At the r²SCAN level, NbV$_2$ (space group No. 194) (remark: metallic, and in good metals electrons carry most of the heat) shows a bulk/shear modulus ratio of 4.38, a speed of longitudinal sound waves of 5.98 km s⁻¹, a transverse sound velocity of 2.50 km s⁻¹, an average sound speed v$_{avg}$ of 2.83 km s⁻¹, a characteristic Debye temperature Θ of 341 K and a minimum lattice thermal conductivity κ$_{min}$ of 1.0 W/m·K.
At the r²SCAN level, Ba$_2$In$_4$Ga$_3$Sn (space group No. 115) (remark: metallic, and in good metals electrons carry most of the heat) shows a bulk/shear modulus ratio of 1.99, a speed of longitudinal sound waves of 3.40 km s⁻¹, a transverse sound velocity of 1.87 km s⁻¹, an average sound speed v$_{avg}$ of 2.08 km s⁻¹, a characteristic Debye temperature Θ of 205 K and a minimum lattice thermal conductivity κ$_{min}$ of 0.44 W/m·K.